Simulation summary

AcNaSbH (space group P-6m2) by r2SCAN => unit-cell volume 94.97 Å³, number of formula units Z 1
tetragonal BaO2 (space group I4/mmm) by r2SCAN0 => unit-cell volume 98.10 Å³, number of formula units Z 2, volume per atom 16.35 Å³
GaFeMnTi (space group F-43m) by r2SCAN => unit-cell volume (16 atoms) 219.0 Å³
GaRhSr (space group P4/nmm) by PET-OMAD-S (machine-learned potential) => unit-cell volume 137.9 Å³, number of formula units Z 2
RhGe (space group Pnma) by SevenNet-l3i5 (machine-learned potential) => unit-cell volume 124.4 Å³, number of atoms in the cell 8
Al4CuNi2 (space group Amm2) by PBEsol => unit-cell volume 182.8 Å³, number of formula units Z 2
AuMg4Sr (space group Pmma) by r2SCAN => unit-cell volume 305.0 Å³, number of atoms in the cell 12
PbSc2S4 (space group Pnma) by MACE-MPA-0 (machine-learned potential) => unit-cell volume 613.7 Å³, number of formula units Z 4
SnCd2S2Se (space group I4mm) by MACE-MPA-0 (machine-learned potential) => unit-cell volume 279.3 Å³, number of formula units Z 2, volume per atom 23.27 Å³
GaRbS2 (space group C2/c) by r2SCAN => unit-cell volume (64 atoms) 1697 Å³
BaPtZn2Ga (space group I4mm) by PET-OMat-S (machine-learned potential) => unit-cell volume (10 atoms) 222.1 Å³
Mo2CaO4 (space group Pmmn) by r2SCAN+U => unit-cell volume 376.0 Å³, number of atoms in the cell 28
GaMnCrC (space group R3m) by PBE => unit-cell volume (hexagonal axes, 12 atoms) 134.4 Å³
B2 FeCo by SevenNet-0 (machine-learned potential) => unit-cell volume 23.06 Å³, number of atoms in the cell 2
Cu5Si2S (space group R-3m) by r2SCAN => unit-cell volume (hexagonal axes, Z = 6) 687.4 Å³, volume per atom 14.32 Å³
Ga2NP (space group P3m1) by PBEsol => unit-cell volume (4 atoms) 62.07 Å³
2H-CuAlO2 (space group P63/mmc) by GAM => unit-cell volume (Z = 2) 83.91 Å³, volume per atom 10.49 Å³
HgBaTl2Se4 (space group I222) by r2SCAN+rVV10 => unit-cell volume (Z = 2) 444.8 Å³
Au4Ca5 (space group P21/c) by r2SCAN => unit-cell volume (18 atoms) 471.4 Å³
Al6Mg4OS12 (space group I-43m) by r2SCAN => unit-cell volume 1040 Å³, number of formula units Z 2
H4ScNF4 (space group I4/mcm) by LDA => unit-cell volume (40 atoms) 373.0 Å³
GaPdV (space group P-62m) by MACE-MPA-0 (machine-learned potential) => unit-cell volume (9 atoms) 129.7 Å³
L21 VRu2Si by r2SCAN => unit-cell volume 205.1 Å³, number of atoms in the cell 16
Zn2Cr3N (space group P4132) by PBEsol => unit-cell volume 258.2 Å³, number of formula units Z 4